We ran DFT-r2SCAN on Zn9PdIr2 (P4/mmm, #123) and found that its Fermi-level density of states g(E_F) in the presence of SOC is 0.35 per eV per atom.

When W2Al (P-3m1) is calculated with DFT-r2SCAN, the incompressibility is 243 GPa.

When MnTaVO6 (P-31c) is calculated with DFT-HSE06, the calculated band gap is 2.07 eV.

When electrons in Cd5OS4 (I-4m2) is calculated with r²SCAN + SOC, the thermoelectric power at 900 K and a carrier density of 1e+18 cm⁻³ is -400 μV K⁻¹, the thermoelectric power at 900 K and a carrier density of 1e+19 cm⁻³ is -212 μV K⁻¹ and the thermoelectric power at 900 K and a carrier density of 1e+20 cm⁻³ is -75 μV K⁻¹.

When Na2O2·8H2O (C2/c, #15) is calculated with r²SCAN+rVV10, the pressure coefficient of the band gap dE_g/dP is 196 meV/GPa, the calculated bandgap volume deformation potential α_V is -5.65 eV, the calculated hydrostatic deformation potential of the lowest direct gap (dE/d ln V) is -5.70 eV and the K is 28.8 GPa.

We ran PET-MAD-S 1.6+D3(BJ) (machine-learned potential) on CsRb2Ir3S6 (Cm) (+1% biaxial strain in the (001) plane) and found that its E_strain is 2.253 meV per atom and its avg. in-plane stress (+ = tension) is 1.638 GPa.

We ran DFT-PBEsol on PtYSb (F-43m, #216) (element: Y) and found that its mean shielding of ⁸⁹Y is 1175 ppm and its spread of ⁸⁹Y's shielding between its sites is 0 ppm.

When Ru2ScP2 (I4/mmm, #139) is calculated with rSCAN, the volume is 14.7 Å³/atom.